DFT results

HSE06 + SOC gives holes in SrAg2SiSe4 in I222 a Seebeck coefficient at 600 K (doping 1e+18 per cm³) of 449 μV/K, a Seebeck coefficient at 600 K (doping 1e+19 per cm³) of 256 μV/K and a Seebeck coefficient at 600 K (doping 1e+20 per cm³) of 95 μV/K. r²SCAN + SOC predicts that p-type carriers in P-Cu2MoS4 (remark: The undoped crystal's own electrons and holes change the coefficient by 10 μV/K or more up to 10¹⁸ per cm³ at 900 K, and the second set's often at heavier doping and lower temperature too. Those values hang on the gap, and on giving electrons and holes the same relaxation time. r2SCAN usually makes a gap too narrow. HSE06 gives these bands a gap of 1.82 eV) has a Seebeck coefficient at 600 K (doping 1e+18 per cm³) of 716 μV/K, a Seebeck coefficient at 600 K (doping 1e+19 per cm³) of 518 μV/K, a Seebeck coefficient at 600 K (doping 1e+20 per cm³) of 324 μV/K and a Seebeck coefficient at 600 K (doping 1e+21 per cm³) of 149 μV/K. HSE06 + SOC gives p-type carriers in La(CN2)F in Cmcm, no. 63 a Seebeck coefficient at 600 K (doping 1e+18 per cm³) of 582 μV/K, a Seebeck coefficient at 600 K (doping 1e+19 per cm³) of 385 μV/K, a Seebeck coefficient at 600 K (doping 1e+20 per cm³) of 197 μV/K and a Seebeck coefficient at 600 K (doping 1e+21 per cm³) of 64 μV/K. HSE06 + SOC gives holes in MoO3 in Pna21 a Seebeck coefficient at 600 K (doping 1e+18 per cm³) of 843 μV/K, a Seebeck coefficient at 600 K (doping 1e+19 per cm³) of 645 μV/K, a Seebeck coefficient at 600 K (doping 1e+20 per cm³) of 446 μV/K and a Seebeck coefficient at 600 K (doping 1e+21 per cm³) of 248 μV/K. r²SCAN + SOC predicts that p-type carriers in HfSiSe in P4/nmm, no. 129 (remark: The undoped crystal's own electrons and holes change the coefficient by 10 μV/K or more up to 10²¹ per cm³ at 300 K, up to 10²¹ at 600 K and up to 10²¹ at 900 K, and the second set's often at heavier doping and lower temperature too. Those values, of which some even have their sign reversed, hang on the overlap, and on giving electrons and holes the same relaxation time. r2SCAN can close a real gap. HSE06 gives these bands no gap) has a Seebeck coefficient at 600 K (doping 1e+18 per cm³) of -5 μV/K, a Seebeck coefficient at 600 K (doping 1e+19 per cm³) of -5 μV/K, a Seebeck coefficient at 600 K (doping 1e+20 per cm³) of -5 μV/K and a Seebeck coefficient at 600 K (doping 1e+21 per cm³) of 5 μV/K. r²SCAN + SOC predicts that n-type carriers in Na2Sb2(C2O4)F6 in C2/c, no. 15 (remark: The electrons are so heavy that they may hop rather than move in bands, which the calculation assumes) has a Seebeck coefficient at 600 K (doping 1e+18 per cm³) of -748 μV/K, a Seebeck coefficient at 600 K (doping 1e+19 per cm³) of -549 μV/K, a Seebeck coefficient at 600 K (doping 1e+20 per cm³) of -351 μV/K and a Seebeck coefficient at 600 K (doping 1e+21 per cm³) of -150 μV/K. HSE06 + SOC predicts that holes in ScAuSi in P-6m2 has a Seebeck coefficient at 600 K (doping 1e+18 per cm³) of -3 μV/K, a Seebeck coefficient at 600 K (doping 1e+19 per cm³) of -2 μV/K, a Seebeck coefficient at 600 K (doping 1e+20 per cm³) of 3 μV/K and a Seebeck coefficient at 600 K (doping 1e+21 per cm³) of 14 μV/K. r²SCAN + SOC gives p-type carriers in lithium zinc chloride (Li2ZnCl4) in Fd-3m, no. 227 a Seebeck coefficient at 600 K (doping 1e+18 per cm³) of 797 μV/K, a Seebeck coefficient at 600 K (doping 1e+19 per cm³) of 598 μV/K, a Seebeck coefficient at 600 K (doping 1e+20 per cm³) of 400 μV/K and a Seebeck coefficient at 600 K (doping 1e+21 per cm³) of 206 μV/K. r²SCAN + SOC predicts that p-type carriers in InAsSe3 in Cmc21, no. 36 (remark: The undoped crystal's own electrons and holes change the coefficient by 10 μV/K or more up to 10¹⁸ per cm³ at 900 K, and the second set's often at heavier doping and lower temperature too. Those values hang on the gap, and on giving electrons and holes the same relaxation time. r2SCAN usually makes a gap too narrow. HSE06 gives these bands a gap of 1.12 eV) has a Seebeck coefficient at 600 K (doping 1e+18 per cm³) of 651 μV/K, a Seebeck coefficient at 600 K (doping 1e+19 per cm³) of 454 μV/K, a Seebeck coefficient at 600 K (doping 1e+20 per cm³) of 269 μV/K and a Seebeck coefficient at 600 K (doping 1e+21 per cm³) of 104 μV/K. HSE06 + SOC gives n-type carriers in aluminum hafnium oxide (Al2HfO5) in Cmcm, no. 63 a Seebeck coefficient at 600 K (doping 1e+18 per cm³) of -545 μV/K, a Seebeck coefficient at 600 K (doping 1e+19 per cm³) of -353 μV/K, a Seebeck coefficient at 600 K (doping 1e+20 per cm³) of -202 μV/K and a Seebeck coefficient at 600 K (doping 1e+21 per cm³) of -95 μV/K. HSE06 + SOC gives p-type carriers in kesterite Cu2ZnSiSe4 a Seebeck coefficient at 600 K (doping 1e+18 per cm³) of 649 μV/K, a Seebeck coefficient at 600 K (doping 1e+19 per cm³) of 452 μV/K, a Seebeck coefficient at 600 K (doping 1e+20 per cm³) of 264 μV/K and a Seebeck coefficient at 600 K (doping 1e+21 per cm³) of 116 μV/K. HSE06 + SOC predicts that p-type carriers in silver copper gallium oxide (AgCuGa2O4) in P-6m2, no. 187 has a Seebeck coefficient at 600 K (doping 1e+18 per cm³) of 804 μV/K, a Seebeck coefficient at 600 K (doping 1e+19 per cm³) of 606 μV/K, a Seebeck coefficient at 600 K (doping 1e+20 per cm³) of 408 μV/K and a Seebeck coefficient at 600 K (doping 1e+21 per cm³) of 208 μV/K. r²SCAN + SOC predicts that holes in SrCa3Ti4O12 in Pm has a Seebeck coefficient at 600 K (doping 1e+18 per cm³) of 834 μV/K, a Seebeck coefficient at 600 K (doping 1e+19 per cm³) of 636 μV/K, a Seebeck coefficient at 600 K (doping 1e+20 per cm³) of 438 μV/K and a Seebeck coefficient at 600 K (doping 1e+21 per cm³) of 246 μV/K. HSE06 + SOC gives n-type carriers in aluminum antimonide (AlSb) in P42/mnm, no. 136 a Seebeck coefficient at 600 K (doping 1e+18 per cm³) of -476 μV/K, a Seebeck coefficient at 600 K (doping 1e+19 per cm³) of -284 μV/K, a Seebeck coefficient at 600 K (doping 1e+20 per cm³) of -135 μV/K and a Seebeck coefficient at 600 K (doping 1e+21 per cm³) of -77 μV/K. HSE06 + SOC gives p-type carriers in Ag2ZnSnTe3S in Cm, no. 8 a Seebeck coefficient at 600 K (doping 1e+18 per cm³) of 397 μV/K, a Seebeck coefficient at 600 K (doping 1e+19 per cm³) of 365 μV/K, a Seebeck coefficient at 600 K (doping 1e+20 per cm³) of 204 μV/K and a Seebeck coefficient at 600 K (doping 1e+21 per cm³) of 85 μV/K. r²SCAN + SOC predicts that p-type carriers in Rb2Pt(CN)4 in Imma, no. 74 has a Seebeck coefficient at 600 K (doping 1e+18 per cm³) of 685 μV/K, a Seebeck coefficient at 600 K (doping 1e+19 per cm³) of 486 μV/K, a Seebeck coefficient at 600 K (doping 1e+20 per cm³) of 286 μV/K and a Seebeck coefficient at 600 K (doping 1e+21 per cm³) of 69 μV/K. HSE06 + SOC predicts that n-type carriers in RhAsS in Pca21, no. 29 has a Seebeck coefficient at 600 K (doping 1e+18 per cm³) of -692 μV/K, a Seebeck coefficient at 600 K (doping 1e+19 per cm³) of -494 μV/K, a Seebeck coefficient at 600 K (doping 1e+20 per cm³) of -305 μV/K and a Seebeck coefficient at 600 K (doping 1e+21 per cm³) of -155 μV/K. HSE06 + SOC gives n-type carriers in benitoite-type KCaP3O9 a Seebeck coefficient at 600 K (doping 1e+18 per cm³) of -502 μV/K, a Seebeck coefficient at 600 K (doping 1e+19 per cm³) of -306 μV/K and a Seebeck coefficient at 600 K (doping 1e+20 per cm³) of -133 μV/K. r²SCAN + SOC gives electrons in Ba2ZnWO6 in Fm-3m a Seebeck coefficient at 600 K (doping 1e+18 per cm³) of -751 μV/K, a Seebeck coefficient at 600 K (doping 1e+19 per cm³) of -553 μV/K, a Seebeck coefficient at 600 K (doping 1e+20 per cm³) of -355 μV/K and a Seebeck coefficient at 600 K (doping 1e+21 per cm³) of -165 μV/K. r²SCAN + SOC gives p-type carriers in potassium lithium arsenide (KLi2As) in Pmmn, no. 59 a Seebeck coefficient at 600 K (doping 1e+18 per cm³) of 604 μV/K, a Seebeck coefficient at 600 K (doping 1e+19 per cm³) of 406 μV/K, a Seebeck coefficient at 600 K (doping 1e+20 per cm³) of 211 μV/K and a Seebeck coefficient at 600 K (doping 1e+21 per cm³) of 57 μV/K. r²SCAN + SOC predicts that p-type carriers in barium bismuth oxide (Ba5Bi2O2) in C2/m, no. 12 (remark: The undoped crystal's own electrons and holes change the coefficient by 10 μV/K or more up to 10¹⁹ per cm³ at 900 K, and the second set's often at heavier doping and lower temperature too. Those values hang on the gap, and on giving electrons and holes the same relaxation time. r2SCAN usually makes a gap too narrow. HSE06 gives these bands a gap of 1.11 eV) has a Seebeck coefficient at 600 K (doping 1e+18 per cm³) of 699 μV/K, a Seebeck coefficient at 600 K (doping 1e+19 per cm³) of 502 μV/K, a Seebeck coefficient at 600 K (doping 1e+20 per cm³) of 306 μV/K and a Seebeck coefficient at 600 K (doping 1e+21 per cm³) of 117 μV/K. HSE06 + SOC gives p-type carriers in Mg(HSeO3)2 in P21/c, no. 14 (remark: The holes are so heavy that they may hop rather than move in bands, which the calculation assumes) a Seebeck coefficient at 600 K (doping 1e+18 per cm³) of 807 μV/K, a Seebeck coefficient at 600 K (doping 1e+19 per cm³) of 609 μV/K, a Seebeck coefficient at 600 K (doping 1e+20 per cm³) of 410 μV/K and a Seebeck coefficient at 600 K (doping 1e+21 per cm³) of 209 μV/K. HSE06 + SOC gives electrons in rutile TiO2 in P42/mnm a Seebeck coefficient at 600 K (doping 1e+18 per cm³) of -810 μV/K, a Seebeck coefficient at 600 K (doping 1e+19 per cm³) of -611 μV/K, a Seebeck coefficient at 600 K (doping 1e+20 per cm³) of -414 μV/K and a Seebeck coefficient at 600 K (doping 1e+21 per cm³) of -223 μV/K. HSE06 + SOC predicts that electrons in Mg2CdZn2Te5 in I-4m2 has a Seebeck coefficient at 600 K (doping 1e+18 per cm³) of -342 μV/K, a Seebeck coefficient at 600 K (doping 1e+19 per cm³) of -160 μV/K and a Seebeck coefficient at 600 K (doping 1e+20 per cm³) of -54 μV/K. HSE06 + SOC predicts that p-type carriers in calcium scandium oxide (CaSc2O4) in Pnma, no. 62 has a Seebeck coefficient at 600 K (doping 1e+18 per cm³) of 728 μV/K, a Seebeck coefficient at 600 K (doping 1e+19 per cm³) of 530 μV/K, a Seebeck coefficient at 600 K (doping 1e+20 per cm³) of 334 μV/K and a Seebeck coefficient at 600 K (doping 1e+21 per cm³) of 158 μV/K. r²SCAN + SOC predicts that holes in Ba6Hf5S16 in I4/mmm (remark: The undoped crystal's own electrons and holes change the coefficient by 10 μV/K or more up to 10¹⁹ per cm³ at 900 K, and the second set's often at heavier doping and lower temperature too. Those values, of which some even have their sign reversed, hang on the gap, and on giving electrons and holes the same relaxation time. r2SCAN usually makes a gap too narrow. HSE06 gives these bands a gap of 1.32 eV) has a Seebeck coefficient at 600 K (doping 1e+18 per cm³) of 704 μV/K, a Seebeck coefficient at 600 K (doping 1e+19 per cm³) of 512 μV/K, a Seebeck coefficient at 600 K (doping 1e+20 per cm³) of 314 μV/K and a Seebeck coefficient at 600 K (doping 1e+21 per cm³) of 119 μV/K. r²SCAN + SOC gives n-type carriers in rock-salt HfC in Fm-3m, no. 225 (remark: The undoped crystal's own electrons and holes change the coefficient by 10 μV/K or more up to 10²¹ per cm³ at 300 K, up to 10²¹ at 600 K and up to 10²¹ at 900 K, and the second set's often at heavier doping and lower temperature too. Those values hang on the overlap, and on giving electrons and holes the same relaxation time. r2SCAN can close a real gap. HSE06 gives these bands no gap) a Seebeck coefficient at 600 K (doping 1e+18 per cm³) of -19 μV/K, a Seebeck coefficient at 600 K (doping 1e+19 per cm³) of -19 μV/K, a Seebeck coefficient at 600 K (doping 1e+20 per cm³) of -19 μV/K and a Seebeck coefficient at 600 K (doping 1e+21 per cm³) of -20 μV/K. r²SCAN + SOC gives p-type carriers in Cu3PSe4 in I-42m, no. 121 (remark: The undoped crystal's own electrons and holes change the coefficient by 10 μV/K or more up to 10¹⁸ per cm³ at 300 K, up to 10¹⁹ at 600 K and up to 10²⁰ at 900 K, and the second set's often at heavier doping and lower temperature too. Those values, of which some even have their sign reversed, hang on the gap, and on giving electrons and holes the same relaxation time. r2SCAN usually makes a gap too narrow. HSE06 gives these bands a gap of 0.89 eV) a Seebeck coefficient at 600 K (doping 1e+18 per cm³) of -11 μV/K, a Seebeck coefficient at 600 K (doping 1e+19 per cm³) of 199 μV/K, a Seebeck coefficient at 600 K (doping 1e+20 per cm³) of 276 μV/K and a Seebeck coefficient at 600 K (doping 1e+21 per cm³) of 126 μV/K. HSE predicts that n-type carriers in potassium holmium sulfide (KHoS2) in R-3m, no. 166 has a Seebeck coefficient at 600 K (doping 1e+18 per cm³) of -622 μV/K, a Seebeck coefficient at 600 K (doping 1e+19 per cm³) of -424 μV/K, a Seebeck coefficient at 600 K (doping 1e+20 per cm³) of -232 μV/K and a Seebeck coefficient at 600 K (doping 1e+21 per cm³) of -81 μV/K. r²SCAN + SOC gives n-type carriers in YScO2S in P4mm, no. 99 a Seebeck coefficient at 600 K (doping 1e+18 per cm³) of -644 μV/K, a Seebeck coefficient at 600 K (doping 1e+19 per cm³) of -446 μV/K, a Seebeck coefficient at 600 K (doping 1e+20 per cm³) of -255 μV/K and a Seebeck coefficient at 600 K (doping 1e+21 per cm³) of -115 μV/K. HSE06 + SOC predicts that n-type carriers in lanthanum indium oxide (LaInO3) in P63/mmc, no. 194 has a Seebeck coefficient at 600 K (doping 1e+18 per cm³) of -465 μV/K, a Seebeck coefficient at 600 K (doping 1e+19 per cm³) of -271 μV/K and a Seebeck coefficient at 600 K (doping 1e+20 per cm³) of -107 μV/K. r²SCAN + SOC predicts that n-type carriers in sodium barium palladium hydride (NaBaPdH3) in P63/mmc, no. 194 has a Seebeck coefficient at 600 K (doping 1e+18 per cm³) of -716 μV/K, a Seebeck coefficient at 600 K (doping 1e+19 per cm³) of -518 μV/K, a Seebeck coefficient at 600 K (doping 1e+20 per cm³) of -322 μV/K and a Seebeck coefficient at 600 K (doping 1e+21 per cm³) of -146 μV/K.